Computed values

We ran DFT (r2SCAN) on triclinic InZn₃HgLiS₆ (No. 1) and found that its volume of the unit cell (24 atoms) is 515.0 Å³ and its volume per atom is 21.46 Å³.
When orthorhombic PbCs₂O₃ (No. 63) is calculated with hybrid DFT (HSE06), the conventional cell volume (24 atoms) is 544.1 Å³ and the volume per atom is 22.67 Å³.